Computed values

ZrNF (space group P21/c)
functional: DFT-r2SCAN
mean electron mass: 1.00 m_e

Rb3Mg2US6 (rubidium magnesium uranium sulfide) (space group C2/m, #12)
functional: r2SCAN+rVV10
mean electron mass: 6.40 m_e

Zn2Sn3O8 (zinc tin oxide) (space group P63mc, #186)
functional: DFT-r2SCAN
mean electron mass: 0.25 m_e

LuBiC3N6 (space group R3), +1% biaxial strain in the (0001) plane
functional: DFT-PBEsol
mean electron mass: 1.21 m_e

NaAgIn2S4 (space group I-4)
functional: r2SCAN+rVV10
mean electron mass: 0.22 m_e

Mn2AlCr3Se8 (manganese aluminum chromium selenide) (space group R-3m, #166)
functional: DFT-r2SCAN
mean electron mass: 0.56 m_e

Pb2Sn2S3Te (space group Cm, #8)
functional: HISS
remark: doubtful
mean electron mass: 0.22 m_e

La2In3AgS8 (lanthanum indium silver sulfide) (space group Imm2, #44)
functional: HISS
mean electron mass: 0.19 m_e

Li4Sr4As3P (space group Pm, #6)
functional: mBJ
mean electron mass: 0.51 m_e

MgZnSe2 (magnesium zinc selenide) (space group Pmn21, #31)
functional: r2SCAN+rVV10
mean electron mass: 0.18 m_e

Al2SeS (space group P2/m, #10)
functional: DFT-r2SCAN
mean electron mass: 0.48 m_e

Cs2KAlBi2 (space group Ibam)
functional: r2SCAN+rVV10
mean electron mass: 0.14 m_e

NaMg(SO4)F (space group C2/c, #15)
functional: DFT-r2SCAN
mean electron mass: 0.52 m_e

PbPdIrO6 (lead palladium iridium oxide) (space group P-31c, #163)
functional: DFT-r2SCAN
mean electron mass: 15.00 m_e

Cs2InCl5 (cesium indium chloride) (space group P4/mmm, #123)
functional: DFT-r2SCAN
mean electron mass: 0.66 m_e

AlAsSiS (space group P3m1, #156)
functional: rev-vdW-DF2
mean electron mass: 0.50 m_e

CaGaO2Br (space group C2/m, #12)
functional: DFT-r2SCAN
mean electron mass: 0.39 m_e

Mg3Zn4Te7 (magnesium zinc telluride) (space group R3m, #160)
functional: DFT-r2SCAN
mean electron mass: 0.14 m_e

Pu2H2I3Br (space group P3m1, #156)
functional: r2SCAN+rVV10
mean electron mass: 18.00 m_e

K2InPuO6 (potassium indium plutonium oxide) (space group Fm-3m, #225)
functional: DFT-r2SCAN
mean electron mass: 19.00 m_e

TlVN2 (thallium vanadium nitride) (space group Fd-3m, #227)
functional: DFT (LDA)
mean electron mass: 0.21 m_e

Li2MnBr4 (lithium manganese bromide) (space group Cmmm, #65)
functional: r2SCAN+U
mean electron mass: 2.00 m_e

Rb2HgTe2 (rubidium mercury telluride) (space group Ibam, #72)
functional: r2SCAN+rVV10
mean electron mass: 1.00 m_e

CoGaTeO6 (space group P42nm, #102)
functional: r2SCAN+U
mean electron mass: 0.97 m_e

RbErSnTe3 (rubidium erbium tin telluride) (space group P21/m, #11)
functional: r2SCAN+rVV10
mean electron mass: 0.36 m_e

SrCd3Ti4O12 (strontium cadmium titanium oxide) (space group Im-3, #204)
functional: DFT-r2SCAN
mean electron mass: 0.95 m_e

C13H15NO5S (space group P-1, #2)
functional: r2SCAN+rVV10
mean electron mass: 2.60 m_e

GaPO3S (space group P1, #1)
functional: DFT-r2SCAN
mean electron mass: 0.52 m_e

CuC4N2H4Cl2 (space group C2/m, #12)
functional: HISS
remark: doubtful
mean electron mass: 1.93 m_e

Hg2ZnSeTe2 (space group I-4m2, #119)
functional: DFT-HSE06
mean electron mass: 0.04 m_e

ZnBeTe2 (space group Cm)
functional: r2SCAN+rVV10
mean electron mass: 0.41 m_e

C10H8I2N2Ni (space group C2/c), on the lattice of C10H8I2N2Pt
functional: r2SCAN+rVV10
remark: doubtful
mean electron mass: 3.25 m_e